First-principles data

Task: estimate the DFT-PBEsol result for tetragonal AlSc6N7 in I4/mmm, #139.
Answer: volume of the conventional unit cell 302.5 Å³ and number of formula units Z 2

Task: estimate the PBEsol0 result for rhombohedral Hg2Pb3SeTe4 in R-3m, #166.
Answer: unit cell volume (hexagonal axes) 889.5 Å³ and number of atoms in the cell 30